Sn$_{6}$CaBa (P$\bar{6}$m2) was studied in DFT-r2SCAN, where its elastic stiffness constant C$_{11}$ equals 51.7 GPa, its elastic stiffness constant C$_{12}$ equals 29.3 GPa, its elastic stiffness constant C$_{13}$ equals 22.1 GPa, its elastic stiffness constant C$_{33}$ equals 66.5 GPa and its elastic stiffness constant C$_{44}$ equals 10.8 GPa.
Within DFT-r2SCAN, Y5As4Se (Immm) is found to have an elastic stiffness constant C$_{11}$ of 154 GPa, an elastic stiffness constant C$_{12}$ of 26.6 GPa, an elastic stiffness constant C$_{13}$ of 64.6 GPa, an elastic stiffness constant C$_{22}$ of 199 GPa, an elastic stiffness constant C$_{23}$ of 26.6 GPa and an elastic stiffness constant C$_{33}$ of 152 GPa.
Au4BiSb3 (Pm-3m) was studied in DFT-r2SCAN, where its elastic stiffness constant C$_{11}$ equals 175 GPa, its elastic stiffness constant C$_{12}$ equals 47.5 GPa and its elastic stiffness constant C$_{44}$ equals 7.3 GPa.
Within DFT-r2SCAN, Ru$_{2}$Ge$_{3}$ (Pbcn) is found to have an elastic stiffness constant C$_{44}$ of 117 GPa, an elastic stiffness constant C$_{55}$ of 99.7 GPa and an elastic stiffness constant C$_{66}$ of 119 GPa.
Within DFT-r2SCAN, Ca4Ag2ZnGa (R-3m) is found to have an elastic stiffness constant C$_{11}$ of 78.6 GPa, an elastic stiffness constant C$_{12}$ of 23.8 GPa, an elastic stiffness constant C$_{13}$ of 19.0 GPa, an elastic stiffness constant C$_{33}$ of 82.4 GPa, an elastic stiffness constant C$_{44}$ of 21.7 GPa and an elastic stiffness constant C$_{14}$ of -6.5 GPa.
ScZrNiSi2 (C2/m) was studied in DFT-r2SCAN, where its elastic stiffness constant C$_{44}$ equals 86.8 GPa, its elastic stiffness constant C$_{55}$ equals 93.6 GPa, its elastic stiffness constant C$_{66}$ equals 91.2 GPa, its elastic stiffness constant C$_{15}$ equals 2.7 GPa, its elastic stiffness constant C$_{25}$ equals 6.3 GPa and its elastic stiffness constant C$_{35}$ equals 10.7 GPa.
Pt$_{2}$BaS$_{4}$ (P2$_{1}$/m) was studied in DFT-r2SCAN, where its elastic stiffness constant C$_{11}$ equals 97.7 GPa, its elastic stiffness constant C$_{12}$ equals 45.1 GPa, its elastic stiffness constant C$_{13}$ equals 42.4 GPa, its elastic stiffness constant C$_{22}$ equals 117 GPa, its elastic stiffness constant C$_{23}$ equals 33.7 GPa and its elastic stiffness constant C$_{33}$ equals 66.1 GPa.
Ba3ThSe7 (Imm2) was studied in r²SCAN+rVV10 and r²SCAN, where its elastic stiffness constant C$_{44}$ equals 20.9 GPa, its elastic stiffness constant C$_{55}$ equals 19.1 GPa and its elastic stiffness constant C$_{66}$ equals 16.3 GPa.
Within r²SCAN+rVV10, Cs2ZrTe3 (Cmcm) is found to have an elastic stiffness constant C$_{11}$ of 21.1 GPa, an elastic stiffness constant C$_{12}$ of 12.1 GPa, an elastic stiffness constant C$_{13}$ of 7.9 GPa, an elastic stiffness constant C$_{22}$ of 37.4 GPa, an elastic stiffness constant C$_{23}$ of 11.8 GPa and an elastic stiffness constant C$_{33}$ of 40.8 GPa.
VNbO$_{4}$ (C2/c) was studied in r²SCAN+U, where its elastic stiffness constant C$_{44}$ equals 5.9 GPa, its elastic stiffness constant C$_{55}$ equals 144 GPa, its elastic stiffness constant C$_{66}$ equals 51.2 GPa, its elastic stiffness constant C$_{15}$ equals 22.1 GPa, its elastic stiffness constant C$_{25}$ equals 20.1 GPa and its elastic stiffness constant C$_{35}$ equals 6.5 GPa.
Within r²SCAN+rVV10, C₁₁H₁₁CaNO₇ (P1̄) is found to have an elastic stiffness constant C$_{45}$ of 2.0 GPa, an elastic stiffness constant C$_{46}$ of 2.8 GPa and an elastic stiffness constant C$_{56}$ of 0.8 GPa.
Al$_{2}$Pd$_{4}$La$_{3}$ (C2/m) was studied in DFT-r2SCAN, where its elastic stiffness constant C$_{44}$ equals 32.6 GPa, its elastic stiffness constant C$_{55}$ equals 22.6 GPa, its elastic stiffness constant C$_{66}$ equals 14.2 GPa, its elastic stiffness constant C$_{15}$ equals -3.4 GPa, its elastic stiffness constant C$_{25}$ equals -7.3 GPa and its elastic stiffness constant C$_{35}$ equals 8.9 GPa.